{"formula": "CaGeSiO5", "sg": "#15", "case": "calcium-on-germanium antisite (CaGe), at the defect's most favorable μ limit", "xc": "r²SCAN with HSE06 band edges", "defect formation energy of the -1 charge state for E_F at the valence band edge [eV]": 6.54, "defect formation energy of the -2 charge state for E_F at the valence band edge [eV]": 8.86}